{"compound": "HfZr3O8", "space_group": "I-42m", "method": "PET-MAD-S 1.6 (machine-learned potential)", "volume of the unit cell [Å³]": 270.1, "number of atoms in the cell": 24, "volume per atom [Å³]": 11.26}